Calculated properties

1. intermetallic Y5AgIn4 (#123): PET-MAD-S 1.6 (machine-learned potential) unit cell volume 261.2 Å³, number of formula units Z 1, volume per atom 26.12 Å³
2. Cu1 O6 Pb2 Te1 (#87): DFT-PBEsol unit cell volume 257.7 Å³, number of formula units Z 2
3. C13H11Br2NO (P-1): r2SCAN+rVV10 unit cell volume 597.5 Å³, number of formula units Z 2
4. BaMoO4 (barium molybdenum oxide) (#11): hybrid DFT (HSE06) unit cell volume 212.7 Å³, number of atoms in the cell 12
5. Mg2BeS2Te (Cmc21): DFT (r2SCAN) unit cell volume (Z = 4) 542.4 Å³
6. Tl2Ti5O11 (P21/m): r2SCAN+U+rVV10 unit cell volume (Z = 2) 613.1 Å³
7. Ba2Au4SnGe3 (P-4m2): DFT (r2SCAN) unit cell volume 236.3 Å³, number of atoms in the cell 10
8. CaCo2O4 (Pmmn): DFT-PBEsol unit cell volume (28 atoms) 294.6 Å³, volume per atom 10.52 Å³
9. MgZnZr2P4O16 (C2/m): DFT (r2SCAN) unit cell volume 571.3 Å³, number of formula units Z 2, volume per atom 11.90 Å³
10. In2V2Te5 (indium vanadium telluride) (#194): r2SCAN+rVV10 unit cell volume (18 atoms) 548.5 Å³
11. O4 Si1 Zn2 (#55): r2SCAN+rVV10 unit cell volume 126.2 Å³, number of formula units Z 2
12. TiNbO4 (titanium niobium oxide) (#65): SevenNet-l3i5 (machine-learned potential) unit cell volume 137.8 Å³, number of atoms in the cell 12
13. GeP2 (Pa-3): DFT (r2SCAN) unit cell volume 212.0 Å³, number of atoms in the cell 12
14. Cs2KH6N3 (Cm): PET-OMat-S (machine-learned potential) unit cell volume (Z = 2) 436.1 Å³
15. intermetallic MnPd14Sn (#123): DFT (r2SCAN) unit cell volume (16 atoms) 242.7 Å³, volume per atom 15.17 Å³
16. Ba3 Mg1 O8 Si2 (#147): DFT (r2SCAN) unit cell volume 596.8 Å³, number of atoms in the cell 42, volume per atom 14.21 Å³
17. Ni3Sb (I4/mmm): vdW-DF-cx unit cell volume 100.6 Å³, number of atoms in the cell 8
18. Rb3LiGe4 (rubidium lithium germanide) (#62): DFT-PBEsol unit cell volume 1003 Å³, number of formula units Z 4
19. intermetallic Pt5Au4 (#139): PET-OMat-S (machine-learned potential) unit cell volume (Z = 2) 298.2 Å³
20. YCl (yttrium chloride) (#186): DFT (LDA) unit cell volume 95.90 Å³, number of atoms in the cell 4
21. La2MoN4 (lanthanum molybdenum nitride) (#4): r2SCAN+rVV10 unit cell volume (Z = 2) 236.9 Å³
22. Cd3 Pb2 S3 Te2 (#160): PET-OMat-S (machine-learned potential) unit cell volume (hexagonal axes, 30 atoms) 1006 Å³
23. WC-type NbN (#187): r2SCAN+D3(BJ)-ATM+SOC unit cell volume (2 atoms) 21.59 Å³, volume per atom 10.79 Å³
24. Bi1 In2 Sb1 (#122): DFT (r2SCAN) unit cell volume (Z = 4) 589.9 Å³
25. intermetallic YNiMnZn (#160): SevenNet-l3i5 (machine-learned potential) (remark: doubtful: it relaxed to a cell whose proportions differ from the given one's by over 8%) unit cell volume (hexagonal axes, 12 atoms) 221.9 Å³
26. intermetallic HfZr3Ir2Ga6 (#160): DFT-PBEsol unit cell volume (hexagonal axes, 36 atoms) 589.1 Å³, volume per atom 16.36 Å³
27. intermetallic Pd8NiPt (#65): PET-OMat-S (machine-learned potential) unit cell volume (20 atoms) 298.6 Å³, volume per atom 14.93 Å³
28. WO3 (tungsten oxide) (#63): DFT-PBE unit cell volume (Z = 4) 230.1 Å³, volume per atom 14.38 Å³
29. Al2PSb (R3m): DFT (LDA) unit cell volume (hexagonal axes, 12 atoms) 287.6 Å³
30. Li2VNbO6 (lithium vanadium niobium oxide) (#38): DFT-PBE unit cell volume 268.9 Å³, number of formula units Z 2, volume per atom 13.44 Å³
31. KBeMnTe3 (potassium beryllium manganese telluride) (#63): r2SCAN+rVV10 unit cell volume (24 atoms) 670.6 Å³
32. TlLiCa3O4 (thallium lithium calcium oxide) (#8): DFT (r2SCAN) unit cell volume 296.7 Å³, number of formula units Z 2